When Cs (Im-3m) is calculated with DFT (r2SCAN), the second-order elastic constant C$_{11}$ is 2.2 GPa, the second-order elastic constant C$_{12}$ is 1.7 GPa and the second-order elastic constant C$_{44}$ is 1.2 GPa. In the lab, Cs (Im-3m) shows a C11 of 2.47 GPa (bcc), a C12 of 2.09 GPa (bcc, single crystal, 78 K) and a C44 of 1.48 GPa (bcc, single crystal, 78 K).
When SrCa2Te3 (P-3m1) is calculated with hybrid DFT (HSE06), the calculated band gap is 2.37 eV.
We ran PET-MAD-S 1.6 (machine-learned potential) on Al$_4$TaY (F$\bar{4}$3m) and found that its mean atomic volume is 17.4 Å³ per atom.
When A15 Cr is calculated with DFT (r2SCAN), the mean atoms-in-molecules (AIM) charge on Cr is 0.00 e.
When Ti$_2$Ta$_3$ (I4/mmm) is calculated with PET-OMat-S (machine-learned potential) (remark: doubtful: it relaxed to a cell whose proportions differ from the given one's by over 8%), the lowest optical phonon frequency at Γ (imaginary shown as negative) is 70.83 cm⁻¹.
When FeAcIO$_6$ (P312) is calculated with hybrid DFT (HSE06), the calculated band gap is 1.15 eV.
When Sr$_2$AlCO$_3$F$_5$ (P2$_1$/c) is calculated with DFT (r2SCAN), the E$_{hull}$ is 0.0 meV atom⁻¹, the E$_{coh}$ is 5.72 eV atom⁻¹ and the calculated density is 3.85 g/cm³. As measured, it has a density of 3.86 g/cm³ (stenonite, monoclinic).
When AuYCaTe$_2$Se (Cmcm) is calculated with r²SCAN+rVV10, the electron density-of-states effective mass is 0.42 m₀, the effective density of states at the conduction band edge at 300 K is 6.8e+18 cm^-3, the energy distance from the lowest conduction band to the next is 0.29 eV, the hole mass is 0.56 m₀, the effective hole mass for density of states calculations is 0.77 m₀ and the N$_v$ at 300 K is 1.7e+19 cm^-3.
We ran hybrid DFT (HSE06) on CaTiF6 (Fm-3m) and found that its lattice parameter along the a axis is 8.265 Å, its calculated density is 2.376 g/cm³, its average nearest-neighbor distance ⟨d$_{NN}$⟩ is 1.918 Å, its minimum first-shell distance around F is 1.868 Å and its longest F bond length in the first coordination shell is 1.868 Å.
When Cl replacing Te (next to 1 Ti and 2 Zr) in a sheet of ordered Zr$_{0.75}$Ti$_{0.25}$Te$_2$ (substitution level 1/24) is calculated with DFT (PBEsol), the workfunction is 4.83 eV.
We ran DFT (PBEsol) on MgBaF$_2$ (R$\bar{3}$m) and found that its mean atomic volume is 23.3 Å³ per atom.
When Rh$_6$MoMg$_5$ (Immm) is calculated with DFT (r2SCAN), the d$_{NN}$(Mo–Rh) is 2.58 Å and the d$_{NN}$(Mg–Rh) is 2.63 Å.
When Al$_2$Sc$_5$ (R$\bar{3}$m) is calculated with DFT (r2SCAN), the free-carrier plasma frequency is 2.06 eV, the rms electron group velocity at E$_F$ is 2.02 ×10⁵ m/s, the ρ$_{0λ}$ product is 25.1 ×10⁻¹⁶ Ω m², the smallest intraband plasma frequency is 1.71 eV, the highest plasma frequency ω$_p$ in any direction is 2.22 eV and the resistivity scaling figure of merit ρλ for the best axis is 21.5 ×10⁻¹⁶ Ω m².
When MoSrBa$_2$O$_6$ (C2/m) is calculated with DFT (r2SCAN) (remark: has imaginary modes), the wavenumber of the most imaginary phonon mode is -23 cm⁻¹ and the frequency of the highest phonon mode is 783 cm⁻¹.
When Sn$_3$Zr$_2$Sc$_4$C$_3$ (C2/c) is calculated with DFT (r2SCAN), the mean atomic volume is 18.2 Å³ per atom.
When glassy 83.8ZnO–11.5MgO–4.7Ga$_2$O$_3$ (mol%) is calculated with r²SCAN+rVV10 (remark: a learned potential made the glass), the phonon heat capacity C$_v$(500 K) in the harmonic approximation is 0.597 kJ/(kg K) and the phonon heat capacity C$_v$(600 K) in the harmonic approximation is 0.613 kJ/(kg K).